bixbyite indium(III) oxide in Ia-3, no. 206, substitutional gallium on the indium site paired with substitutional nitrogen on the oxygen site (Ga_{In}–N_{O}) by hybrid DFT (HSE06) (remark: shallow levels aren't counted) -> lowest stable net charge -1 e
corundum (aluminum oxide), substitutional hafnium on the aluminum site paired with substitutional lanthanum on the aluminum site (Hf_{Al}–La_{Al}) by hybrid DFT (HSE06) (remark: some electrons of Hf_Al–La_Al(-2) may be the host's own; the host may rearrange around Hf_Al–La_Al(-2); shallow levels aren't counted) -> lowest stable net charge -2 e
low quartz (silicon dioxide), substitutional aluminum on the silicon site paired with substitutional sulfur on the oxygen site (Al_{Si}–S_{O}) by hybrid DFT (HSE06) (remark: shallow levels aren't counted) -> lowest stable net charge -1 e
diamond (carbon), substitutional tin paired with substitutional tin (Sn_{C}–Sn_{C}) by hybrid DFT (HSE06) (remark: Sn_C–Sn_C(-2) may not be converged; shallow levels aren't counted) -> lowest stable net charge -2 e
fluorite calcium fluoride, fluorine interstitial (F_{i}) by hybrid DFT (HSE06) (remark: shallow levels aren't counted) -> lowest stable net charge -1 e